Calculated properties

r2SCAN+rVV10 gives Sb5Se (space group Imm2, #44) a unit cell volume (12 atoms) of 348.0 Å³ and a volume per atom of 29.00 Å³.